First-principles data

r2SCAN+U gives the (10-1) surface of β′-MoO3 (P21/c) (remark: perhaps lowered by a distortion) a surface energy of 0.50 J/m2.
r2SCAN+rVV10 predicts that the (310) facet of tetragonal Mg1 Sn1 Te4 Tl2 (No. 121) has a surface energy of 0.38 J/m2.
r2SCAN+U gives the (010) surface of Mn3(BO3)2 (Pnnm) (ending in O over B, 2 O and 3 Mn) a surface energy of 1.10 J/m2.
r2SCAN predicts that the (100) surface of luzonite Ga3AlAs4 (P-43m) has a surface energy of 0.96 J/m2.
r2SCAN predicts that the (103) facet of tetragonal Ca1 Ga2 Ge1 N4 (No. 121) has a surface energy of 1.67 J/m2.
r2SCAN predicts that the (111) surface of PdGaAl (F-43m) has a surface energy of 1.11 J/m2.
r2SCAN+U+rVV10 gives the (10-17) surface of molysite (FeCl3) (R-3) (ending in Cl over Cl and Fe) a surface energy of 0.20 J/m2.
r2SCAN+rVV10 gives the (110) surface of KGaSe2 (I-4m2) a surface energy of 0.40 J/m2.
r2SCAN gives the (211) facet of tetragonal Cu1 Na1 O6 Ta2 (No. 137) (remark: may be polar) a surface energy of 1.30 J/m2.
r2SCAN predicts that the (001) facet of orthorhombic Hf3 Si1 (No. 63) has a surface energy of 2.18 J/m2.
r2SCAN gives the (131) facet of orthorhombic Ga1 Te6 Y3 (No. 36) a surface energy of 0.43 J/m2.
PET-MAD-S 1.6 (machine-learned potential) gives the (100) facet of tetragonal Ag1 Ga2 Pt2 (No. 127) (film 11.1 angstroms in thickness) a surface energy of 1.44 J/m2.
r2SCAN+U predicts that the (101) facet of orthorhombic Ni2 O7 Sc1 Y1 (No. 74) (spin-unpolarized) (remark: may be polar) has a surface energy of 1.59 J/m2.
As measured, Fe (Im-3m) has a mean surface energy of 1.95 J/m² (in ultra high vacuum or helium). r2SCAN gives the (20-23) surface of hcp Fe (P63/mmc) (remark: perhaps lowered by a distortion) a surface energy of 1.67 J/m2.
r2SCAN gives the (211) facet of c-BP (remark: may be polar) a surface energy of 2.45 J/m2.
PET-MAD-S 1.6 (machine-learned potential) gives the (11-20) facet of MAX-phase Nb2GaC (film 6.2 angstroms in thickness) a surface energy of 2.50 J/m2.
r2SCAN gives the (211) facet of cubic Al4 Sc1 Ti1 (No. 216) a surface energy of 1.52 J/m2.
HSE06 predicts that the (11-20) facet of rhombohedral Al4 Cu1 Ni2 (No. 166) (film 4.1 angstroms in thickness) (remark: doubtful: it includes the strain energy of another functional's geometry) has a surface energy of 1.53 J/m2.
r2SCAN gives the (010) facet of orthorhombic Al2 Au1 Sr1 (No. 63) (outermost layer Sr, subsurface 2 Al) a surface energy of 0.76 J/m2.
r2SCAN gives the (01-12) facet of trigonal Cu2 Zn1 (No. 164) a surface energy of 1.39 J/m2.
r2SCAN+rVV10 gives the (210) facet of tetragonal Mg8 Mo1 Sb16 Sn7 (No. 81) a surface energy of 0.63 J/m2.
r2SCAN gives the (11-20) facet of rhombohedral Al2 As1 B3 P4 (No. 160) (film 5.2 angstroms in thickness) a surface energy of 1.01 J/m2.
PBEsol gives the (100) facet of tetragonal Ag2 Ba2 Co1 O2 Se2 (No. 139) (film 8.1 angstroms in thickness) a surface energy of 0.75 J/m2.
r2SCAN gives the (101) facet of orthorhombic Au1 P3 Si2 (No. 44) a surface energy of 0.83 J/m2.